DFT results

Q: What does SevenNet-l3i5 (machine-learned potential) give for monoclinic Al1 Ga3 Sb4 in Pc?
A: The unit cell volume is 475.1 Å³ and the number of formula units Z is 2.

Q: What does r2SCAN+rVV10 give for Ni4Be3Al in P4/mmm?
A: The unit cell volume (Z = 1) is 75.76 Å³.

Task: estimate the r2SCAN+rVV10 result for orthorhombic Cl1 F6 N1 O2 in Cmmm.
Answer: unit-cell volume 241.2 Å³, number of formula units Z 2 and volume per atom 12.06 Å³

Q: What does r²SCAN give for orthorhombic Ba1 K1 O6 Ti2 in Pmm2?
A: The unit cell volume is 126.4 Å³, the number of atoms in the cell is 10 and the volume per atom is 12.64 Å³.

Q: What does GAM give for tetragonal V4 W1 in I4/m?
A: The conventional cell volume is 140.0 Å³ and the number of formula units Z is 2.

Task: estimate the r²SCAN result for monoclinic As1 Cu2 O7 V1 in Cm.
Answer: conventional cell volume 277.6 Å³, number of formula units Z 2 and volume per atom 12.62 Å³

Task: estimate the rigid-ion Morse (force field) result for orthorhombic ZrSiO4 (zirconium(IV) silicate) in Ima2.
Answer: unit cell volume (Z = 4) 647.7 Å³

Task: estimate the r²SCAN result for cubic Ca1 H6 Ni2 Sr1 in Fm-3m.
Answer: cell volume 366.4 Å³, number of formula units Z 4 and volume per atom 9.160 Å³

Q: What does GGA-PBEsol give for orthorhombic Ba2 Bi1 O9 Sc1 Ti2 in Cmmm?
A: The volume of the unit cell (30 atoms) is 381.1 Å³.

Q: What does MACE-MPA-0 (machine-learned potential) give for orthorhombic Cu1 F8 Fe2 Sr1 in Cmmm?
A: The volume of the unit cell (24 atoms) is 352.1 Å³ and the volume per atom is 14.67 Å³.

Q: What does MS0 give for MgAgAs-type TiPtGe?
A: The unit-cell volume is 208.2 Å³, the number of formula units Z is 4 and the volume per atom is 17.35 Å³.

Task: estimate the r²SCAN result for monoclinic As3 Ga5 In2 P4 in Cm.
Answer: volume of the conventional unit cell 637.3 Å³ and number of atoms in the cell 28

Task: estimate the GGA-PBEsol result for orthorhombic Hf1 In1 Ti2 in Pmmm.
Answer: unit cell volume 74.92 Å³ and number of formula units Z 1

Task: estimate the HSE06 result for monoclinic Ag2 Al2 S3 Se1 in C2.
Answer: volume of the unit cell 355.0 Å³, number of atoms in the cell 16 and volume per atom 22.19 Å³

Task: estimate the r²SCAN result for tetragonal Cs2 I5 Pd1 in P4/mmm.
Answer: cell volume V (16 atoms) 747.7 Å³

Task: estimate the GGA-PBEsol result for tetragonal Ag1 Cu2 Mg1 in I4/mmm.
Answer: unit cell volume (Z = 2) 113.7 Å³ and volume per atom 14.22 Å³